{"compound": "Y2Fe3Ir2B4 (yttrium iron iridium boride)", "space_group": "Fmmm", "method": "r²SCAN", "states at the Fermi level per eV per atom of its element (Y 4d)": 0.14, "states at the Fermi level per eV per atom of its element (Fe 3d)": 0.30, "states at the Fermi level per eV per atom of its element (Ir 5d)": 0.068, "states at the Fermi level per eV per atom of its element (B 2p)": 0.051}
{"compound": "Au2CrO2 (gold chromium oxide)", "space_group": "P-3m1", "method": "GGA-PBEsol", "formation energy [eV per atom]": -1.03}
{"compound": "Ca2Bi2O5 (calcium bismuth oxide)", "space_group": "P21/c", "system": "p-type carriers", "method": "r2SCAN + SOC", "highest power factor over relaxation time (300 K) [×10¹⁰ W/(m K² s)]": 11, "highest power factor over relaxation time (600 K) [×10¹⁰ W/(m K² s)]": 25, "highest power factor over relaxation time (900 K) [×10¹⁰ W/(m K² s)]": 37}
{"compound": "La3Pd3In2Sn", "space_group": "Amm2", "method": "r²SCAN", "wavelength (dip in reflectance) [nm]": 400, "reflectance (dip in reflectance) [%]": 43}